First-principles data

Sn2SBr2 (R-3m) was studied in BEEF-vdW, where its cell volume (hexagonal axes) equals 490.6 Å³ and its number of atoms in the cell equals 15.

Ba2ZrTiS6 (Pc, No. 7) was studied in r²SCAN+rVV10, where its cell volume equals 470.4 Å³ and its number of formula units Z equals 2.

AuGa3O6 (P2/m, No. 10) was studied in r²SCAN+rVV10, where its cell volume equals 118.8 Å³ and its number of formula units Z equals 1.

Within DFT-PBEsol, PbCd3S4 (R3m, No. 160) is found to have a cell volume (hexagonal axes, Z = 3) of 646.0 Å³.

Within SCAN, W2MoGe2Si4 (Fmm2, No. 42) is found to have a cell volume of 497.2 Å³, a number of atoms in the cell of 36 and a volume per atom of 13.81 Å³.

CdZnGa3As3S2 (Cm, No. 8) was studied in DFT (r2SCAN), where its cell volume equals 451.0 Å³ and its number of atoms in the cell equals 20.

Within DFT (r2SCAN), NaPtZn (P4/nmm, No. 129) is found to have a cell volume (Z = 2) of 117.3 Å³.

Within DFT-PBE, Sr2SnHfO6 (P4/mmm) is found to have a cell volume of 140.4 Å³ and a number of formula units Z of 1.

Within DFT (r2SCAN), Zr2Co2Pb (P4/mbm, No. 127) is found to have a cell volume of 179.2 Å³, a number of atoms in the cell of 10 and a volume per atom of 17.92 Å³.

Within r²SCAN+rVV10, RbY7Te20 (Cmcm, No. 63) is found to have a cell volume (112 atoms) of 3585 Å³.

Li5In4 (P-3m1) was studied in DFT (LDA), where its cell volume (9 atoms) equals 162.2 Å³.

Within hybrid DFT (HSE06), MnFeRhGe (F-43m, No. 216) (remark: doubtful) is found to have a cell volume (16 atoms) of 217.5 Å³.

Within DFT (r2SCAN), SrGa6 (P4/mmm, No. 123) is found to have a cell volume of 145.8 Å³ and a number of formula units Z of 1.

Within DFT (r2SCAN), V3MoRu2 (Cmmm, No. 65) is found to have a cell volume of 326.9 Å³ and a number of atoms in the cell of 24.

Within r²SCAN+rVV10, LaCuGe2 (Cmcm) is found to have a cell volume of 317.6 Å³ and a number of atoms in the cell of 16.

CoPdAu2In (P3m1, No. 156) was studied in hybrid DFT (HSE06), where its cell volume equals 92.50 Å³, its number of formula units Z equals 1 and its volume per atom equals 18.50 Å³.

La2Cu6Al (P-3m1) was studied in DFT (r2SCAN), where its cell volume equals 156.7 Å³ and its number of formula units Z equals 1.

Within DFT (r2SCAN), Tl2La2Ti3O10 (I4/mmm) is found to have a cell volume (34 atoms) of 472.6 Å³.

Zr2CoSi (Amm2, No. 38) was studied in DFT (r2SCAN), where its cell volume equals 140.1 Å³ and its number of atoms in the cell equals 8.

Y4Hf3ZrAs4 (C2/m) was studied in DFT-PBEsol, where its cell volume equals 508.2 Å³ and its number of formula units Z equals 2.

Within r²SCANh, ZnCo2O4 (Fd-3m) is found to have a cell volume of 519.1 Å³ and a number of formula units Z of 8.

Within DFT-PBE, zinc-blende GaAs (F-43m) is found to have a cell volume (8 atoms) of 191.9 Å³.

Within HISS, ZrTiSi2Te2 (P4mm, No. 99) (remark: doubtful: it relaxed to a cell whose proportions differ from the given one's by over 8%) is found to have a cell volume of 129.2 Å³ and a number of atoms in the cell of 6.

Zn4Ga3Al (C2/m, No. 12) was studied in DFT (r2SCAN), where its cell volume equals 272.5 Å³ and its number of formula units Z equals 2.